DFT results

## Ta₂Ni(110)/NaHF₂(011̄2) stack
r²SCAN+rVV10 results
shortest distance across the interface: 2.15 angstrom
interfacial dipole shift: 2.01 eV